DFT results

r2SCAN+U gives Rb2NaCoF6 (Immm) a stiffness coefficient c44 of 27.8 GPa, a stiffness coefficient c55 of 26.5 GPa and a stiffness coefficient c66 of 10.2 GPa.
r2SCAN+rVV10 gives Rb3La2NdTe6 (C2/m) a heat of formation of -1.72 eV/atom.
SevenNet-l3i5 (machine-learned potential) predicts that SrAg4 (I4/mmm) has a lowest Γ-point phonon frequency excluding acoustic modes (imaginary reported as negative) of 32.65 cm^-1.
PBEsol predicts that a Vac(Ni)^{0} center in half-Heusler NiMnSb (F-43m) (24-atom supercell) has a D(E) averaged from about 0.4 eV below to about 0.4 eV above EF of 0.361 states/eV per atom, a spin polarization near EF of 41.24 %, a net μ_spin per cell of 31.94 Bohr magnetons and a maximum atom-resolved spin moment of 3.677 Bohr magnetons.
r2SCAN+rVV10 gives K3Ce3GeS8 (R-3m) a site-resolved magnetic moment (Ce) of 0.40 Bohr magnetons.
r2SCAN+U+rVV10 predicts that KVAsI6 (P312) has an average volume per atom of 39.0 A^3/atom.
HSE06 with spin–orbit coupling predicts that electrons in Ba5SrO6 (C2/m) has a (PF/τ)_max (300 K) of 11 ×10¹⁰ W/(m K² s), a (PF/τ)_max (600 K) of 29 ×10¹⁰ W/(m K² s) and a (PF/τ)_max (900 K) of 49 ×10¹⁰ W/(m K² s).
r2SCAN with HSE06 band edges predicts that a N(O) center in lanthanum copper oxysulfide (P4/nmm) (at the defect's most favorable μ limit) has a defect formation energy of the +1 charge state for EF at the valence band edge of 4.00 eV, a defect formation energy of the 0 charge state for EF at the valence band edge of 3.62 eV and a defect formation energy of the -1 charge state for EF at the valence band edge of 3.66 eV.
r2SCAN+U gives MgMn2V4O12 (C2) a logarithmic volume derivative of the magnetic moment of 0.14 and a modulus of hydrostatic compression of 81.2 GPa.
r2SCAN predicts that the (21-30) face of Sr3CrS5 (P63/mcm) has a WF of 2.94 eV.
r2SCAN with HSE06 band edges predicts that interstitial H in Ag2Ga2Se3S (C2) (in the growth that favours it most) has an E_form (EF at midgap) of 1.35 eV.
r2SCAN+rVV10 predicts that a-Zr-Hf-La-O-N (cation ratio Zr:Hf:La = 56:37:7, N/(N+O) = 0.35) (remark: a learned potential made the glass) has a harmonic cV at 500 K of 0.391 J g⁻¹ K⁻¹ and a harmonic cV at 600 K of 0.404 J g⁻¹ K⁻¹.
r2SCAN gives V5Ru6As (Immm) a largest sphere-integrated spin magnetic moment of 0.97 Bohr magnetons.
r2SCAN gives MoAs2Se (P-1) a crystallographic density Dx of 6.31 g cm⁻³, a cohesive energy of 3.82 eV/atom and an electronic DOS g(EF) of 0.116 per eV per atom.
vdW-DF3-opt1 gives Ti5Cr (Cmmm) a D(E) averaged from about 0.2 eV below to about 0.2 eV above EF of 1.284 states/eV per atom.
r2SCAN gives Ba3InCl3F6 (P63/m) an energy above hull (E_hull) of 0.0 meV per atom, a cohesive energy of 4.77 eV/atom and a crystallographic density Dx of 4.69 g cm⁻³.